Simulation summary

| compound | space group | functional | result |
|---|---|---|---|
| AgO4Ra2ReS2 | I4/mmm | OFR2 | unit cell volume 387.9 Å³; number of atoms in the cell 20 |
| D022 Al3Ti | I4/mmm | DFT (r2SCAN) | unit cell volume (Z = 2) 125.0 Å³ |
| NiAs-type CrTe | - | MACE-MPA-0 (machine-learned potential) | unit cell volume 93.31 Å³; number of atoms in the cell 4; volume per atom 23.33 Å³ |
| GeMg4S5 | I4 | PET-MAD-S 1.6 (machine-learned potential) | unit cell volume (Z = 2) 367.1 Å³; volume per atom 18.36 Å³ |
| CaFeOTe | Cmcm | DFT (r2SCAN) | unit cell volume (16 atoms) 328.0 Å³ |
| FIrSe | P3m1 | rev-vdW-DF2 | unit cell volume 50.23 Å³; number of formula units Z 1; volume per atom 16.74 Å³ |
| CN2NbZr2 | Imm2 | PET-MAD-S 1.6 (machine-learned potential) | unit cell volume 143.7 Å³; number of formula units Z 2 |
| AgAlCu | F-43m | DFT-LDA | unit cell volume 191.4 Å³; number of atoms in the cell 12; volume per atom 15.95 Å³ |
| F5Mn2 | P2_1 | r²SCAN+U | unit cell volume (14 atoms) 173.7 Å³; volume per atom 12.41 Å³ |
| CuMnS2 | Cm | DFT (r2SCAN) | unit cell volume 137.2 Å³; number of formula units Z 2 |
| Nb2MoReTe8 | P3m1 | rVV10 | unit cell volume 329.4 Å³; number of atoms in the cell 12; volume per atom 27.45 Å³ |
| B3O6P | C2 | PET-OMAD-S (machine-learned potential) | unit cell volume (Z = 2) 207.9 Å³ |
| Bi2S3 | P-3c1 | r²SCAN+rVV10 | unit cell volume 1912 Å³; number of atoms in the cell 70 |
| RbKZnS | F-43m | AM05+U | unit cell volume 485.2 Å³; number of formula units Z 4 |
| SiSn2Sr6 | P-62m | DFT (PBEsol) | unit cell volume 318.4 Å³; number of atoms in the cell 9 |
| tetragonal Si2W | - | PET-MAD-S 1.6 (machine-learned potential) | unit cell volume 79.98 Å³; number of atoms in the cell 6; volume per atom 13.33 Å³ |
| YSbO3 | R-3 | vdW-DF-cx | unit cell volume (hexagonal axes, 30 atoms) 533.1 Å³ |
| GaInSb2 | P3m1 | SevenNet-0 (machine-learned potential) | unit cell volume 133.1 Å³; number of atoms in the cell 4 |
| Mg2SeTe | R3m | DFT (PBEsol) | unit cell volume (hexagonal axes, 12 atoms) 355.2 Å³ |
| Sc2MgAl | Fm-3m | DFT (r2SCAN) | unit cell volume (Z = 4) 332.3 Å³; volume per atom 20.77 Å³ |
| B20 AlPt | P2_13 | DFT (r2SCAN) | unit cell volume 116.0 Å³; number of formula units Z 4 |
| AgBa2ClO2 | R-3m | r²SCAN+rVV10 | unit cell volume (hexagonal axes) 460.1 Å³; number of atoms in the cell 18 |
| CdO6PdTe | P-31c | r²SCAN+rVV10 | unit cell volume 220.5 Å³; number of formula units Z 2 |
| Al4Ge12Na4Si7 | I-43m | DFT (r2SCAN) | unit cell volume 1164 Å³; number of atoms in the cell 54 |